First-principles data

DFT-HSE06 predicts that Lu2NiGeF2 in P3m1 has a unit-cell volume of 100.7 Å³ and a number of atoms in the cell of 6.

DFT-r2SCAN predicts that tetragonal W$_{3}$V$_{4}$Ti in P$\bar{4}$m2 has a cell volume (8 atoms) of 118.2 Å³.

DFT (LDA) gives monoclinic WNb$_{3}$S$_{8}$ in C2/m a volume of the conventional unit cell (Z = 2) of 415.4 Å³.

DFT-r2SCAN predicts that orthorhombic W$_{3}$Ta$_{13}$ in Amm2 has a unit-cell volume of 561.6 Å³ and a number of formula units Z of 2.

DFT-PBEsol predicts that Rh2CuGe in Fm-3m has a volume of the unit cell of 206.5 Å³ and a number of atoms in the cell of 16.

DFT-r2SCAN predicts that orthorhombic Nb$_{5}$TaSe$_{24}$I$_{2}$ in Cccm has a volume of the unit cell of 3648 Å³, a number of formula units Z of 4 and a volume per atom of 28.50 Å³.

DFT-r2SCAN gives orthorhombic Ag$_{2}$SrGeO$_{4}$ in I222 a volume of the unit cell (16 atoms) of 234.7 Å³.

SevenNet-l3i5 (machine-learned potential) gives tetragonal Ti$_{2}$ZrHfO$_{8}$ in I$\bar{4}$m2 a unit cell volume (24 atoms) of 299.6 Å³ and a volume per atom of 12.48 Å³.

DFT-PBEsol gives rhombohedral ZnSn$_{3}$SSe$_{3}$ in R3m a unit cell volume (hexagonal axes) of 577.1 Å³ and a number of atoms in the cell of 24.

MS-B86bl predicts that orthorhombic MoTa$_{2}$Si$_{6}$ in C222 has a unit cell volume (Z = 2) of 253.2 Å³ and a volume per atom of 14.07 Å³.

DFT-HSE06 predicts that Na4(O2)3 in Cc has a conventional cell volume of 512.0 Å³ and a number of atoms in the cell of 40.

SevenNet-l3i5 (machine-learned potential) gives α-scandium a unit cell volume (2 atoms) of 49.43 Å³.

DFT-PBE predicts that vacancy-ordered double perovskite Rb2MoCl6 has a conventional cell volume (36 atoms) of 1049 Å³ and a volume per atom of 29.15 Å³.

DFT-HSE06 gives tetragonal GaZnTiHf in I$\bar{4}$m2 a conventional cell volume (Z = 2) of 135.0 Å³.

PBE0 predicts that LuCdF5 in C2/c has a unit cell volume of 459.5 Å³ and a number of formula units Z of 4.

rev-vdW-DF2 predicts that TiNbSe4 in P-6m2 has a cell volume V of 128.2 Å³ and a number of formula units Z of 1.

r²SCAN+rVV10+SOC gives trigonal Sn$_{3}$C$_{3}$Si$_{2}$ in P3m1 a volume of the conventional unit cell of 136.7 Å³ and a number of formula units Z of 1.

r²SCAN+rVV10 gives K2CuBr5 in I4mm a unit cell volume of 489.6 Å³, a number of atoms in the cell of 16 and a volume per atom of 30.60 Å³.

r²SCAN+rVV10 predicts that orthorhombic In$_{3}$AuNi$_{2}$ in Cmmm has a volume of the unit cell (12 atoms) of 221.3 Å³.

PET-MAD-S 1.6 (machine-learned potential) gives 2H delafossite copper(I) gallium oxide a unit-cell volume of 87.23 Å³, a number of formula units Z of 2 and a volume per atom of 10.90 Å³.

DFT-r2SCAN gives B2 RuV a unit-cell volume of 26.73 Å³, a number of atoms in the cell of 2 and a volume per atom of 13.37 Å³.

DFT-PBEsol gives KInTe2 in I4/mcm a conventional cell volume (Z = 4) of 533.2 Å³.

DFT-r2SCAN predicts that dreyerite (bismuth orthovanadate) has a cell volume V (Z = 4) of 344.8 Å³.

DFT (LDA) predicts that Ca2Mg4Zn in R-3m has a unit-cell volume (hexagonal axes, Z = 3) of 511.3 Å³ and a volume per atom of 24.35 Å³.

vdW-DF-C09 gives MgO in R3m a cell volume (hexagonal axes) of 291.9 Å³ and a number of atoms in the cell of 24.

DFT-r2SCAN predicts that hexagonal NiY$_{6}$Ge$_{2}$ in P$\bar{6}$2m has a unit-cell volume of 226.0 Å³ and a number of atoms in the cell of 9.

TPSSh predicts that rhombohedral SnSrNa$_{2}$Br$_{6}$ in R3 has a volume of the conventional unit cell (hexagonal axes) of 1028 Å³ and a number of formula units Z of 3.

DFT-PBEsol predicts that monoclinic AlNiCoSi$_{2}$ in Pm has a conventional cell volume (20 atoms) of 245.3 Å³.

PET-OMat-S (machine-learned potential) gives Zr2AuZn in Pmmm a cell volume (4 atoms) of 76.92 Å³.

PET-MAD-S 1.6+D3(BJ) (machine-learned potential) gives orthorhombic Pd$_{2}$KCs$_{3}$H$_{4}$ in Amm2 a volume of the unit cell (20 atoms) of 486.3 Å³ and a volume per atom of 24.32 Å³.

DFT-r2SCAN predicts that orthorhombic InMn$_{2}$N in Cmcm has a cell volume of 237.1 Å³ and a number of atoms in the cell of 16.

DFT-HSE06 gives orthorhombic ZrHfB$_{4}$ in Immm a volume of the unit cell of 120.1 Å³, a number of atoms in the cell of 12 and a volume per atom of 10.01 Å³.